Calculated properties

Na2PbInCl5 (sodium lead indium chloride) [No. 36]
functional: r2SCAN+rVV10
unit cell volume: 1027 Å³
number of atoms in the cell: 36

Fe-Co-Rh compound Fe3Co2Rh3 [No. 166]
functional: r2SCAN
unit cell volume (hexagonal axes): 308.4 Å³
number of atoms in the cell: 24

Zr-Ta-Ru compound ZrTaRu2 [No. 123]
functional: r2SCAN
unit cell volume (Z = 1): 65.76 Å³

Ti-Co compound TiCo5 [No. 189]
functional: r2SCAN
remark: doubtful
unit cell volume (6 atoms): 67.98 Å³

NaPb3PmO5 [P21/m]
functional: r2SCAN
unit cell volume (Z = 2): 426.6 Å³

CaSb2O4 [C2/m]
functional: PBEsol
unit cell volume (Z = 2): 224.6 Å³
volume per atom: 16.04 Å³

Pb4CdSe5 [Immm]
functional: r2SCAN
unit cell volume (20 atoms): 564.1 Å³

KNa2Au3P2 (potassium sodium gold phosphide) [No. 166]
functional: r2SCAN
unit cell volume (hexagonal axes): 563.7 Å³
number of atoms in the cell: 24
volume per atom: 23.49 Å³

BiSbSe3 [No. 12]
functional: PBE+D3(BJ)
unit cell volume (20 atoms): 536.1 Å³

Sn3GeO6 [No. 146]
functional: r2SCAN
unit cell volume (hexagonal axes): 496.5 Å³
number of atoms in the cell: 30

D022 TaAl3
functional: PBEsol
unit cell volume: 124.8 Å³
number of formula units Z: 2
volume per atom: 15.60 Å³

BaTiV2O8 (barium titanium vanadium oxide) [No. 164]
functional: r2SCAN
unit cell volume (12 atoms): 187.3 Å³

Mn-Rh compound Mn3Rh [No. 221]
functional: PBEsol
unit cell volume (Z = 1): 44.81 Å³

LiTaN2 (lithium tantalum nitride) [No. 166]
functional: r2SCAN
unit cell volume (hexagonal axes): 124.9 Å³
number of formula units Z: 3

Mg3Zn3S2Te4 [No. 156]
functional: r2SCAN
unit cell volume (Z = 1): 331.0 Å³
volume per atom: 27.58 Å³

Na2Ca2PAs [No. 99]
functional: HSE06
unit cell volume: 176.0 Å³
number of atoms in the cell: 6

In2AlN3 (indium aluminum nitride) [No. 36]
functional: r2SCAN+rVV10
unit cell volume: 324.0 Å³
number of atoms in the cell: 24

lonsdaleite-type Sn
functional: LDA
unit cell volume (4 atoms): 137.1 Å³

NaTlBr2 (sodium thallium bromide) [No. 166]
functional: r2SCAN+rVV10
unit cell volume (hexagonal axes, 12 atoms): 365.9 Å³
volume per atom: 30.49 Å³

Mg-In-Sc-Ni compound MgInSc2Ni [No. 63]
functional: PBEsol
unit cell volume: 385.2 Å³
number of formula units Z: 4

Rh3PbB (rhodium lead boride) [No. 221]
functional: r2SCAN
unit cell volume (5 atoms): 72.00 Å³

Mo-Au compound MoAu4 [No. 87]
functional: r2SCAN
unit cell volume (Z = 2): 170.6 Å³

Ta-W-Mo compound Ta2WMo [No. 123]
functional: r2SCAN
unit cell volume: 66.80 Å³
number of formula units Z: 1

In5PAs3Sb [No. 160]
functional: SevenNet-l3i5 (machine-learned potential)
unit cell volume (hexagonal axes): 911.6 Å³
number of formula units Z: 3

SrCaF4 [R-3m]
functional: PBEsol
unit cell volume (hexagonal axes): 262.5 Å³
number of atoms in the cell: 18

GaSiAsO5 [No. 1]
functional: r2SCAN+rVV10
unit cell volume (Z = 10): 1030 Å³

La2CoMnO6 (lanthanum cobalt manganese oxide) [No. 148]
functional: r2SCAN+U
unit cell volume (hexagonal axes, Z = 3): 354.0 Å³

LaBiRu2O6 (lanthanum bismuth ruthenium oxide) [No. 155]
functional: MACE-MPA-0 (machine-learned potential)
unit cell volume (hexagonal axes, 30 atoms): 376.4 Å³

Nb4Sn4BiSb3 [I4mm]
functional: PBEsol
unit cell volume: 518.7 Å³
number of formula units Z: 2
volume per atom: 21.61 Å³

Rb3Co4O8 (rubidium cobalt oxide) [No. 5]
functional: r2SCAN+U
unit cell volume (Z = 2): 514.8 Å³

KCuZrTe2Se [Cmcm]
functional: r2SCAN+rVV10
unit cell volume (24 atoms): 640.8 Å³
volume per atom: 26.70 Å³

Mg-Sc-Bi compound MgScBi [No. 129]
functional: PBEsol
unit cell volume (6 atoms): 149.1 Å³